DFT results

r2SCAN predicts that ZnTe (space group Pmmn) has a volume of the unit cell of 371.0 Å³ and a number of atoms in the cell of 12.